When monoclinic ordered Ta0.2Nb0.8Ru (No. 10) is calculated with DFT (r2SCAN), the average DOS within approximately ±0.2 eV of the Fermi level is 0.624 states/eV per atom.
We ran r2SCAN with spin–orbit coupling on Zr6FeZn (I4/mmm) and found that its MCA constant is 0.062 MJ/m³ and its magnetocrystalline anisotropy energy is 0.063 meV per magnetic atom.
We ran DFT (r2SCAN) on a monoclinic Co2Pt(11-2) slab (No. 12) (Co2Pt termination above Co2Pt) and found that its surface formation energy is 1.88 J/m^2.
We ran DFT (r2SCAN) on IrPd4In5 (P4/mmm) and found that its interband ε2 averaged over 800–2500 nm is 17.
When Mo3B2(100) grown on CaO(100) is calculated with r2SCAN+rVV10, the shortest interfacial contact distance is 2.07 Å and the interface dipole potential step ΔV is 2.46 eV.
We ran DFT (r2SCAN) on tetragonal Sr2ZnN2 (No. 139) and found that its conduction-band density-of-states effective mass is 0.45 mₑ, its CB effective density of states at 300 K is 7.5e+18 cm⁻³, its energy separation to the next conduction band is 1.32 eV, its mh* is 1.1 mₑ, its effective hole mass for density of states calculations is 3.8 mₑ and its valence-band effective DOS at 300 K is 1.8e+20 cm⁻³.
When tetragonal Y3CrPt12 (No. 123) is calculated with DFT (r2SCAN), the 4d orbital population per Y atom (occupied states) is 2.2, the DOS-weighted average of E − EF over occupied Y 4d states is -3.45 eV, the 3d orbital population per Cr atom (occupied states) is 4.8, the DOS-weighted average of E − EF over occupied Cr 3d states is -2.05 eV, the 5d orbital population per Pt atom (occupied states) is 9.0 and the DOS-weighted average of E − EF over occupied Pt 5d states is -3.17 eV.
We ran r2SCAN with HSE06 band edges on a magnesium substitutional on lithium in triclinic Li8Nb2O9 (No. 2) (2i site at (0.29, 0.63, 0.05)) (remark: further charges may be stable) and found that its emission FWHM at 300 K for hole capture in charge state 0 is 0.69 eV.
When triclinic LaNiO2(O2) (No. 2) is calculated with r2SCAN+U, the ratio of bulk to shear moduli (K/G) is 2.46, the P-wave velocity VP is 5.51 km s⁻¹, the vt is 2.83 km s⁻¹, the average acoustic velocity is 3.17 km s⁻¹, the θD is 403 K and the minimal lattice thermal conductivity (k_min) is 1.1 W/m-K.
We ran DFT (LDA) on hexagonal VRh3 (No. 194) and found that its average DOS within approximately ±0.4 eV of the Fermi level is 0.767 states/eV per atom.
When ZrMoO4 (C2/m) (at 600 K) is calculated with r2SCAN+U, the κph is 9.5 W/m-K, the isotope-pure lattice thermal conductivity (LTC) is 9.6 W/m-K, the lattice contribution to the thermal conductivity with 100 nm grains is 7.1 W/m-K, the lattice thermal diffusivity αL is 3.0 mm²/s, the CV is 3.13 MJ/(m³ K) and the heat-capacity-weighted anharmonic linewidth-to-frequency ratio in percent is 4.0.
When triclinic Cu2InAlOSe3 (No. 1) is calculated with DFT (LDA), the average volume per atom is 19.0 A^3/atom.
When an oxygen-site vacancy in triclinic Sr2BiV3O11 (No. 2) (2i site at (0.47, 0.66, 0.41), under the growth conditions most favorable for the defect) is calculated with r2SCAN with HSE06 band edges (remark: further charges may be stable), the defect formation energy at the valence band maximum (q = +2) is -4.46 eV and the defect formation energy at the valence band maximum (q = +1) is -1.79 eV.
We ran DFT (PBEsol) on Y4Te3S4 (C2/m) and found that its mean electronic dielectric constant ε∞ is 9.166 and its long-wavelength index of refraction (isotropic average) is 3.027.
We ran SOGGA on Pb2Hg4STe5 (P3m1) and found that its E_f is -0.08 eV atom⁻¹.
When hydrogen in an interstitial position complexed with selenium at a substitutional site in Si is calculated with hybrid DFT (HSE06), the binding energy Eb for Fermi level at the valence band maximum (energy released on pairing) is 0.53 eV, the binding energy Eb for Fermi level in the middle of the gap (energy released on pairing) is 1.64 eV, the binding energy Eb for Fermi level at the conduction band minimum (energy released on pairing) is 1.31 eV and the binding energy Eb for neutral pair from neutral constituents (energy released on pairing) is 1.82 eV.